First-principles data

| Formula | Symmetry | Method | Remark | Mixing energy relative to YNbO4 and YVO4 in the I41/a structure [meV atom⁻¹] |
|---|---|---|---|---|
| tetragonal Y2NbVO8 | I-4 | DFT-r2SCAN | doubtful: the cell and its end members may not have kept one structure | 6.200 |